Calculated properties

We ran HSE on monoclinic TeSeO4 (C2) and found that its theoretical E_g (direct) is 5.14 eV, its theoretical energy gap including spin-orbit interaction is 4.30 eV, its volumetric mass density is 4.94 g/cm3 and its ΔE vs. competing phases is 77 meV per atom. As measured, TeSeO4 (Cc) has a density of 4.927 g/cm³ (X-ray diffraction). When KPbSbBr6 (P-31c) is calculated with HSE, the theoretical E_g (direct) is 3.44 eV, the theoretical energy gap including spin-orbit interaction is 3.09 eV and the theoretical spin-orbit-corrected direct band-gap energy is 3.09 eV.